DFT results

Y2HfO5 (No. 63), positive charge carriers (holes) by HSE06+SOC → thermopower at 600 K for a doping level of 1e+18 cm⁻³ 741 μV K⁻¹, thermopower at 600 K for a doping level of 1e+19 cm⁻³ 543 μV K⁻¹, thermopower at 600 K for a doping level of 1e+20 cm⁻³ 346 μV K⁻¹, thermopower at 600 K for a doping level of 1e+21 cm⁻³ 160 μV K⁻¹